DFT results

Compound & Symmetry & Functional & Result \\
\hline
Ti$_{3}$Ge & Cmcm, No. 63 & DFT-r2SCAN & unit cell volume (Z = 4) 267.2 Å³ \\
Hf$_{2}$Ti$_{2}$GeSi & P4mm, No. 99 & DFT-HSE06 & unit cell volume 104.5 Å³; number of formula units Z 1 \\